Calculated properties

r²SCAN+rVV10 run on Ru (0001) on top of Ge2Sb2Te5 (0001) (remark: this method failed a lab check: work of separation) finished: work of separation = 1.82 J m⁻²
r²SCAN+rVV10 run on Cu(001) on Ta-ended TaN(10−11) (tungsten carbide structure) finished: work of separation = 3.65 J m⁻², W_adh (upper limit 2 × metal surface energy) = 3.65 J m⁻², contact angle = 36 °, interfacial spacing d = 2.23 Å
r²SCAN+rVV10 run on R-3 Te4O9(0001) on Pnnm RuSb2(110) finished: work of separation = 0.33 J m⁻², shortest nearest-neighbour distance across the interface = 2.87 Å, dipole potential step across the interface = -0.17 eV
r²SCAN+rVV10 run on HfS3 (001) on top of Ba4As2O (001) finished: work of separation = 0.58 J m⁻², shortest nearest-neighbour distance across the interface = 3.08 Å, dipole potential step across the interface = 1.52 eV